Simulation summary

Within r²SCAN shifted to the HSE06 gap, NaOsTeO6 (#149) is found to have a n(E ⊥ c) at 589 nm of 2.62 and a real part of the refractive index for E ∥ c at 589 nm of 1.96.
Na3B3O4(OH)4 (#9) was studied in r²SCAN shifted to the HSE06 gap, where its refractive index (589 nm, 10° from c) equals 1.50, its n_b(589 nm) equals 1.53 and its refractive index at 589 nm for light polarized almost perpendicular to the bc plane equals 1.53.